La4SrSe5 [C2/m] | r²SCAN+rVV10 | formation enthalpy: -2.3 eV atom⁻¹